Simulation summary

LaMn$_2$Ag$_3$ (No. 191)
functional: MACE-MPA-0 (machine-learned potential)
unit cell volume (6 atoms): 124.6 Å³

Li$_2$PtGa (No. 216)
functional: r2SCAN+rVV10
unit cell volume: 215.0 Å³
number of atoms in the cell: 16

YRh2 (Fd-3m)
functional: HSE06
unit cell volume (24 atoms): 416.9 Å³

Mg$_3$S$_2$Se (No. 8)
functional: MACE-MPA-0 (machine-learned potential)
unit cell volume (Z = 4): 589.0 Å³
volume per atom: 24.54 Å³